First-principles data

Within SG4, Ru3YLa2Si6 (C2/m) is found to have a conventional cell volume of 439.1 Å³, a number of formula units Z of 2 and a volume per atom of 18.29 Å³.
Within r2SCAN, MnBa2TeO6 (I4/mmm) (remark: not the ground state) is found to have a conventional cell volume (Z = 2) of 278.1 Å³.
Zn2IrMg (Fmmm) was studied in LDA, where its conventional cell volume (Z = 4) equals 218.4 Å³.
NaF3 (R-3m) was studied in r2SCAN, where its conventional cell volume (hexagonal axes, 12 atoms) equals 182.4 Å³.
Within PBEsol, LuTe2 (P4/nmm) is found to have a conventional cell volume (Z = 2) of 162.8 Å³.
Within r2SCAN, CrHfGe (P-62m) is found to have a conventional cell volume of 147.5 Å³ and a number of atoms in the cell of 9.
In3LaCa5 (P6_3/mcm) was studied in r2SCAN, where its conventional cell volume (Z = 2) equals 577.1 Å³.
Within PET-OMAD-S (machine-learned potential), RbOH (P2_1/m) is found to have a conventional cell volume (6 atoms) of 98.97 Å³.
D1a Ni4W was studied in PET-OMAD-S (machine-learned potential), where its conventional cell volume equals 112.8 Å³, its number of atoms in the cell equals 10 and its volume per atom equals 11.28 Å³.
La3GdO (P4/mmm) was studied in PBEsol, where its conventional cell volume equals 131.5 Å³ and its number of atoms in the cell equals 5.
Within r2SCAN, Y4LaBaO8 (Pmc2_1) is found to have a conventional cell volume (Z = 2) of 423.6 Å³.
Within r2SCAN0, HfRb2Cl4Br2 (I4/mmm) is found to have a conventional cell volume (18 atoms) of 552.8 Å³ and a volume per atom of 30.71 Å³.
Within PBEsol, Cd5HgS3Se3 (Cm) is found to have a conventional cell volume of 638.5 Å³ and a number of formula units Z of 2.
BeHf5Ge3 (P6_3/mcm) was studied in r2SCAN, where its conventional cell volume equals 315.7 Å³, its number of formula units Z equals 2 and its volume per atom equals 17.54 Å³.
Within r2SCAN, BaIrIn4 (Pmma) is found to have a conventional cell volume of 307.8 Å³ and a number of atoms in the cell of 12.
Within HSE06, MoN (R3m) is found to have a conventional cell volume (hexagonal axes, 12 atoms) of 117.1 Å³.
Ni2B (I4/mcm) was studied in optB86b-vdW, where its conventional cell volume equals 104.2 Å³, its number of atoms in the cell equals 12 and its volume per atom equals 8.680 Å³.
Li3Rh2Zn4 (P-3m1) was studied in r2SCAN, where its conventional cell volume (Z = 1) equals 120.5 Å³.
TlIn7As8F48 (R-3) was studied in r2SCAN, where its conventional cell volume (hexagonal axes, Z = 3) equals 2905 Å³.
Al2InBSb4 (Amm2) was studied in PET-MAD-S 1.6 (machine-learned potential), where its conventional cell volume equals 442.4 Å³ and its number of formula units Z equals 2.
Within r2SCAN, rhombohedral S (R-3) is found to have a conventional cell volume (hexagonal axes, 18 atoms) of 457.9 Å³.
Within MACE-MPA-0 (machine-learned potential), AlRuCe2O6 (I4/m) is found to have a conventional cell volume of 231.3 Å³ and a number of formula units Z of 2.
BaCaC2O6 (R-3m) was studied in HSE06, where its conventional cell volume (hexagonal axes, 30 atoms) equals 426.6 Å³.
Within TM, SnInNi (F-43m) is found to have a conventional cell volume (Z = 4) of 229.1 Å³.